Calculated properties

| formula | space group | method | result |
|---|---|---|---|
| Cs₂NpPbS₄ | P2/m | r2SCAN+rVV10 | energy of formation -1.49 eV/atom |
| Ba₃KN₈Ta₃Zn | P2₁/c | derived from HSE06, and from the study of doping limits (r2SCAN, against HSE06's band edges) | span between the two doping limits 0.03 eV |
| HfS₅Y₂ | Cmcm | r2SCAN+rVV10 shifted to the HSE06 gap | onset of direct absorption at 1 per μm 3.10 eV; calculated onset above band gap 0.38 eV; onset of direct absorption at 10 per μm 3.36 eV; direct absorption at 589 nm 0.00 per μm; efficiency of an ideal solar cell 0.5 μm thick by direct absorption 3.2 % |
| LaCo4Al | Cmmm | r2SCAN | energy of formation -0.13 eV/atom |